Q: What does SevenNet-0+D3(BJ) (machine-learned potential) give for In₂AlGaO₆ (Cm)?
A: The unit cell volume is 250.0 Å³ and the number of formula units Z is 2.

Task: estimate the GFN1-xTB (tight binding) result for Cu₂ZnI₄ (I4̄2m).
Answer: cell volume V (Z = 2) 458.8 Å³ and volume per atom 32.77 Å³

Q: What does r²SCANh give for K₆Ca(NO₃)₈ (R3m)?
A: The conventional cell volume (hexagonal axes, 117 atoms) is 1804 Å³.

Task: estimate the DFT (PBE) result for AlTaO₄ (I4₁md).
Answer: conventional cell volume (Z = 4) 254.4 Å³ and volume per atom 10.60 Å³

Task: estimate the DFT (PBEsol) result for K2AgF3 (P-3m1).
Answer: cell volume 102.3 Å³, number of atoms in the cell 6 and volume per atom 17.05 Å³

Task: estimate the r²SCAN+rVV10 result for Ga₅Al₃Se₁₂ (R3m).
Answer: unit-cell volume (hexagonal axes) 1381 Å³, number of formula units Z 3 and volume per atom 23.01 Å³

Q: What does DFT (r2SCAN) give for Ba2HfRuO6 (Fm-3m)?
A: The cell volume is 545.6 Å³ and the number of atoms in the cell is 40.

Q: What does DFT (PBEsol) give for Pd₂NiGe₄ (R3̄m)?
A: The conventional cell volume (hexagonal axes, 21 atoms) is 340.0 Å³ and the volume per atom is 16.19 Å³.